With r2SCAN+rVV10, we obtain for DyTlPo2 (R-3m) an electron density-of-states effective mass of 2.7 m₀, a N_c at 300 K of 1.1e+20 cm⁻³, an energy separation to the next conduction band of 0.37 eV, an effective mass (holes) of 0.18 m₀, a m_dh* of 0.18 m₀ and a 300 K effective density of valence-band states N_V of 1.9e+18 cm⁻³.
Calculations on Na2Ca3NpO6 (C2/m) with r²SCAN yield a splitting between the top valence band and the next same-spin band of 0.00 eV.
With r2SCAN+DMFT at 600 K, we obtain for Ba2VSi2O8 (P4bm) (double counting: following, kelvin: 600) a magnetic-ion share of the DMFT DOS at the gap edge where that share is smaller (0 if gapless or if a wide band sets the gap) of 68 %.
Calculations on AgGa2AsSe2 (I-4m2) with r²SCAN yield a r2SCAN E_g w/o SOC of 0.40 eV.